Calculated properties

Calculations on rhombohedral LaNiCu₂ (R3m) with HSE06 yield a theoretical Eg of 0.00 eV.
Calculations on rhombohedral Hf₈C₄N (R3̄m) with r2SCAN yield a theoretical Eg of 0.00 eV.